Computed values

| crystal | space group | method | result |
|---|---|---|---|
| cubic Ca3AsBr3 | Pm-3m | MS0 | unit cell volume 211.8 Å³; number of atoms in the cell 7 |
| cubic AlPt2 | Fm-3m | MACE-MPA-0 (machine-learned potential) | cell volume (12 atoms) 196.4 Å³ |
| monoclinic Be2MgSe3 | Cc | r2SCAN | volume of the conventional unit cell 478.1 Å³; number of formula units Z 4 |
| tetragonal In3HgBa | I-4m2 | MACE-MPA-0 (machine-learned potential) | conventional cell volume (Z = 2) 306.0 Å³ |